First-principles data

| Crystal | Symmetry | Case | Functional | Remark | Result |
|---|---|---|---|---|---|
| Mg1 Nb2 Ni3 | P4/mmm | +1.6% equibiaxial strain in (001) | DFT-PBEsol | - | lowest ω_opt(Γ) (< 0 if imaginary) 95.47 1/cm |
| Ag3Cu3P2S8 | P1 | - | DFT-r2SCAN | signs depend on the cell's orientation | electronic contribution to the Pockels coefficient r11 -1.46 pm/V; electronic contribution to the Pockels coefficient r21 0.96 pm/V; electronic contribution to the Pockels coefficient r62 0.92 pm/V; electronic contribution to the Pockels coefficient r31 0.66 pm/V; electronic contribution to the Pockels coefficient r53 0.62 pm/V; electronic contribution to the Pockels coefficient r51 -0.72 pm/V |
| LaPdAuSn2 | P4/nmm | neutral Au vacancy, 30-atom cell | DFT-HSE06 | - | DOS near EF (about ±0.4 eV) 0.372 states/eV per atom |
| Co3S4 | Fd-3m | - | r²SCAN+D4 | - | local spin moment on Co 1.96 μ_B |
| ordered W0.5Mo0.5F3 | R-3 | at a temperature of 600 K | r²SCAN+U | - | single-grain lattice thermal conductivity κl (a axis, 100 nm grain) 2.4 W/mK; b-axis lattice thermal conductivity of a single 100 nm grain 2.4 W/mK; c-axis κph within one 100 nm crystallite 3.7 W/mK |
| Ca2 Lu1 S1 Se2 | P-3m1 | - | DFT-r2SCAN | - | optical transmission window width above the lowest-energy plasmon 1.88 eV; spectral width of the hyperbolic region 0.30 eV; chroma C* 22; CIELAB L* 27; a* (+ red, − green) 1; b* value -22 |
| O1 Zn2 Zr4 | C2/m | - | DFT-r2SCAN | - | phonon cutoff energy 55 meV |
| Co1 Cr1 Nb1 | Imma | - | DFT-r2SCAN | - | minimum Cr–Cr interatomic distance 2.34 Å; shortest Cr–Co bond length 2.43 Å; shortest Nb–Co bond length 2.78 Å |
| Mo1 Ta1 W4 | P-3m1 | - | rMS-RPBEl | - | atomic volume 16.0 A^3/atom |
| PdSn4 | C2/m | Au substituting for Pd, 1 in 6 | DFT (LDA) | - | DOS near EF (about ±0.4 eV) 0.448 states/eV per atom |
| Br4 F2 Hf1 Tl2 | C2/m | - | r²SCAN+rVV10 | - | average QTAIM atomic volume of Tl 30.4 Å3; average QTAIM atomic volume of Hf 11.5 Å3; average QTAIM atomic volume of Br 33.4 Å3; average QTAIM atomic volume of F 16.4 Å3 |
| As1 Rb1 Rh1 | P4/nmm | - | r²SCAN+rVV10 | - | rubidium electric field gradient (Vzz) -4.19 ×10²¹ V/m²; quadrupole asymmetry parameter for rubidium 0.00; unsigned quadrupole coupling constant (QCC) of Rb 13.5 MHz; highest-frequency Rb NQR line 6.76 MHz; rhodium electric field gradient (Vzz) 0.77 ×10²¹ V/m²; quadrupole asymmetry parameter for rhodium 0.00 |